DFT (r2SCAN) gives Ba₃In₂NpO₉ (P3̄m1, no. 164) a cell volume (Z = 1) of 230.2 Å³. DFT-PBEsol gives Ti₂GeO₆ (C222, no. 21) a cell volume V (Z = 2) of 336.7 Å³. DFT (r2SCAN) predicts that NaY₂CuS₄ (Cmcm, no. 63) has a cell volume V of 691.5 Å³ and a number of formula units Z of 4. HSEsol gives NaHg6InSi4O4F24 (C2) a unit cell volume of 949.6 Å³, a number of formula units Z of 2 and a volume per atom of 11.87 Å³. MEAM (force field) predicts that MnCo₅Ni₄ (Pmmm, no. 47) has a unit-cell volume (10 atoms) of 111.0 Å³. MACE-MPA-0 (machine-learned potential) gives Pr₂HfN₂S₂ (I4/mmm, no. 139) a unit cell volume (Z = 2) of 257.6 Å³. PET-MAD-S 1.6+D3(BJ) (machine-learned potential) predicts that selenium (Se) (P3₁21, no. 152) (remark: doubtful: it relaxed to a cell whose proportions differ from the given one's by over 8%) has a unit cell volume of 82.77 Å³ and a number of atoms in the cell of 3. r2SCAN+rVV10 predicts that CdRhNiIn (F-43m) has a unit cell volume of 247.6 Å³ and a number of atoms in the cell of 16.